DFT results

Within RPBE, Sr2PdIn3(20-1) (#8) is found to have an adsorption energy of atomic carbon at the GGA-RPBE level of 3.74 eV.
Within RPBE, Ag2BeSiS4(010) (#7) is found to have an adsorption energy of atomic carbon at the GGA-RPBE level of 4.04 eV.
monoclinic PdBi2(100) was studied in RPBE, where its adsorption energy of atomic carbon at the GGA-RPBE level equals 4.727 eV, its RPBE-calculated adsorption energy E_ads for CH3 equals 1.33 eV and its energy of adsorption of C minus that of CH3 using the Hammer–Hansen–Nørskov revised PBE (RPBE) functional equals 3.39 eV.
Within RPBE, the (111) surface of MnAl2Si (P42/mnm) is found to have an adsorption energy of atomic carbon at the GGA-RPBE level of 1.67 eV.